We ran r2SCAN+rVV10 on the Lu(0001) (P6₃/mmc)/CaMg₂Sb₂(0001) (P3̄m1) interface (remark: this method failed a lab check: work of separation) and found that its W_sep is 1.52 J/m^2.

When P-3m1 AgScSe2(10-12) on P4/nmm LaCuOSe(101) is calculated with r2SCAN+rVV10, the W_sep is 1.49 J/m^2, the minimum interfacial distance is 1.98 Å and the potential step due to the interface dipole is 0.76 eV.

We ran r2SCAN+rVV10 on F-43m InAs(110) on Pm-3m BaZrO3(100), fit 3 and found that its W_sep is 0.659 J/m^2, its minimum interfacial distance is 2.23 Å and its potential step due to the interface dipole is 0.765 eV.

When the Si₂N₂O(110) (Cmc2₁)/LaAlO₃(112̄0) (R3̄c) interface, fit 3 is calculated with r2SCAN+rVV10, the W_sep is 1.73 J/m^2, the minimum interfacial distance is 1.64 Å and the potential step due to the interface dipole is 1.40 eV.